- NASICON-type silver titanium phosphate: r²SCAN+rVV10 volume of the conventional unit cell (hexagonal axes) 1382 Å³, number of atoms in the cell 108
- SnSi5 in P3m1: GFN1-xTB (tight binding) cell volume (Z = 1) 140.4 Å³
- InTa₈Te in P4/nmm, No. 129: r²SCAN+rVV10 unit cell volume 385.2 Å³, number of atoms in the cell 20
- NaGeP in P6₃mc, No. 186: r2SCAN volume of the unit cell (6 atoms) 129.0 Å³
- titanium(IV) carbonate (Ti(CO₃)₂) in Pa3̄, No. 205: r2SCAN volume of the unit cell (Z = 4) 425.9 Å³
- AlAgLi₂ in F4̄3m, No. 216: rev-vdW-DF2 volume of the unit cell 250.0 Å³, number of formula units Z 4
- K2CuPCl6 in Fm-3m: SevenNet-l3i5 (machine-learned potential) volume of the conventional unit cell (40 atoms) 980.4 Å³
- HgCdMgS₃ in C222, No. 21: HSE06 cell volume V 592.5 Å³, number of formula units Z 4, volume per atom 24.69 Å³
- Ca2MgCd in P4/mmm: r2SCAN cell volume V (4 atoms) 117.8 Å³
- AgPtBa₃ in Cmmm, No. 65: r2SCAN cell volume (Z = 4) 814.4 Å³
- TiHfSe₂Te₂ in P3̄m1, No. 164: HSE06+D3(BJ) volume of the unit cell 142.4 Å³, number of atoms in the cell 6, volume per atom 23.73 Å³
- CuSnO₂ in P4mm, No. 99: LDA cell volume 57.68 Å³, number of formula units Z 1
- Ga₂Pd₄ZrSc in P6̄m2, No. 187: r2SCAN unit cell volume (Z = 1) 136.1 Å³
- chalcopyrite zinc silicon nitride: HSE06 volume of the conventional unit cell (16 atoms) 164.0 Å³, volume per atom 10.25 Å³
- Ac₂CsF₇ in Cmmm, No. 65: r2SCAN volume of the unit cell (20 atoms) 465.8 Å³
- Pt₂Zr in I4/mmm, No. 139: PBEsol volume of the unit cell (Z = 2) 102.5 Å³, volume per atom 17.08 Å³
- In₂CuAsS₂ in I4̄m2, No. 119: PET-OMat-S (machine-learned potential) unit-cell volume 290.7 Å³, number of atoms in the cell 12
- MnFeO₃ in P2₁/m, No. 11: PBEsol cell volume V (10 atoms) 102.0 Å³, volume per atom 10.20 Å³
- Ba₂Sc₂B₄O₁₁ in C2/c, No. 15: r2SCAN unit cell volume (Z = 4) 937.1 Å³
- MoHfCN in P3m1, No. 156: MACE-MPA-0 (machine-learned potential) unit cell volume 45.88 Å³, number of formula units Z 1
- HfY₅N₆ in C2/m, No. 12: HSE06 cell volume (Z = 2) 333.2 Å³
- TaNb2Te5 in C2/m: r²SCAN+rVV10 unit cell volume (Z = 20) 4270 Å³
- Ti2Fe5 in P6/mmm: r2SCAN conventional cell volume 92.19 Å³, number of formula units Z 1
- Ti3GaC in Pm-3m: r²SCAN-L cell volume (Z = 1) 71.37 Å³